r²SCAN gives IrPt (P-6m2) (remark: doubtful) a phonon-limited basal-plane resistivity at 300 K of 23.72 μΩ·cm.

r²SCAN+rVV10 gives Na3TlBr4 (R-3m) a density of 4.40 g/cc, an energy above the convex hull of competing phases of 15 meV per atom and an E_coh of 3.03 eV atom⁻¹.